[rev-vdW-DF2] Ca3SnBr8 [P3m1]: unit-cell volume = 392.2 Å³, number of atoms in the cell = 12